DFT results

Sc2ZrRu3Si3 [Amm2] was studied in r2SCAN, where its E_above_hull equals 2 meV/atom, its cohesion energy equals 6.16 eV/atom, its density of states at the Fermi energy equals 0.28 per eV per atom, its γ_band equals 5.85 mJ/(mol K²) and its mass density equals 6.75 g cm⁻³.

Within r2SCAN, La4N5Y [I4] is found to have a constant-volume heat capacity (Cv, 50 K) of 56 J/(mol K), a constant-volume heat capacity (Cv, 100 K) of 127 J/(mol K), a constant-volume heat capacity (Cv, 200 K) of 197 J/(mol K), a constant-volume heat capacity (Cv, 298 K) of 222 J/(mol K), a constant-volume heat capacity (Cv, 600 K) of 242 J/(mol K) and a constant-volume heat capacity (Cv, 1000 K) of 247 J/(mol K).

Bi2ClHoO4 [P4/mmm] was studied in r2SCAN, where its constant-volume heat capacity (Cv, 50 K) equals 47.2 J/(mol K), its constant-volume heat capacity (Cv, 100 K) equals 93.6 J/(mol K), its constant-volume heat capacity (Cv, 200 K) equals 145.6 J/(mol K), its constant-volume heat capacity (Cv, 298 K) equals 169.6 J/(mol K), its constant-volume heat capacity (Cv, 600 K) equals 191.2 J/(mol K) and its constant-volume heat capacity (Cv, 1000 K) equals 196.0 J/(mol K).

Within r2SCAN, BGeHf3 [Cmcm] is found to have an E_above_hull of 69 meV/atom, a cohesion energy of 6.51 eV/atom, a density of states at the Fermi energy of 0.49 per eV per atom, a γ_band of 5.75 mJ/(mol K²), a mass density of 11.77 g cm⁻³ and an E_form (SOC) of -0.686 eV/atom.